DFT results

crystal; space group; case; method; result
orthorhombic Nb2TaCN2; Amm2; -; LAK; density of states within about 0.2 eV of the Fermi level 0.458 states/eV per atom
Ti2WIn; P4/mmm; -; r2SCAN+rVV10; "density of states within about 0.2 eV of the Fermi level 0.584 states/eV per atom; mean Fermi velocity 3.652 10⁵ m/s"
body-centered cubic V; -; +0.75% uniaxial strain along [111]; hybrid DFT (HSE06); "density of states within about 0.2 eV of the Fermi level 1.304 states/eV per atom; mean Fermi velocity 5.278 10⁵ m/s; energy relative to the unstrained cell -0.321 meV/atom; uniaxial stress, positive in tension -0.621 GPa"
tetragonal Ni5PdPtFe; P4/mmm; -; DFT (PBEsol); "density of states within about 0.2 eV of the Fermi level 1.176 states/eV per atom; spin polarisation near the Fermi level -56.53 %; largest spin moment on one atom 2.838 μB; orbital moment of the most magnetic element 0.040 μB"
tetragonal NiPd5; P4/mmm; -; HISS; "density of states within about 0.2 eV of the Fermi level 0.415 states/eV per atom; spin polarisation near the Fermi level -59.13 %; largest spin moment on one atom 1.481 μB"
monoclinic IrMnO4; P2/m; -; rVV10; "density of states within about 0.2 eV of the Fermi level 0.477 states/eV per atom; spin polarisation near the Fermi level 45.05 %; largest spin moment on one atom 2.624 μB"
rhombohedral Ga4Ir2Sc; R-3m; -; optPBE-vdW; density of states within about 0.2 eV of the Fermi level 0.517 states/eV per atom
tetragonal Bi2AuCa; P4/nmm; -; HISS; density of states within about 0.2 eV of the Fermi level 0.416 states/eV per atom